{"formula": "tetragonal Li2(BF4)F", "sg": "I4_1/amd", "xc": "DFT-r2SCAN", "root mean square atomic displacement (Li, ∥ c, 298 K) [Å]": 0.137, "√⟨u_⊥c²⟩ of Li at 298 K [Å]": 0.126, "root mean square atomic displacement (B, ∥ c, 298 K) [Å]": 0.099, "√⟨u_⊥c²⟩ of B at 298 K [Å]": 0.105, "root mean square atomic displacement (F, ∥ c, 298 K) [Å]": 0.156, "√⟨u_⊥c²⟩ of F at 298 K [Å]": 0.142}
{"formula": "trigonal Sr3TiGe2O9", "sg": "P-3m1", "xc": "DFT-r2SCAN", "root mean square atomic displacement (O, ∥ c, 298 K) [Å]": 0.078, "√⟨u_⊥c²⟩ of O at 298 K [Å]": 0.079}